Within hybrid DFT (HSE06), BaIn2PbCl6 (barium indium lead chloride) (R3) is found to have a unit cell volume (hexagonal axes) of 1098 Å³, a number of atoms in the cell of 30 and a volume per atom of 36.60 Å³.
intermetallic YCoAl3 (Pnma) was studied in DFT (r2SCAN), where its volume of the conventional unit cell (20 atoms) equals 346.2 Å³ and its volume per atom equals 17.31 Å³.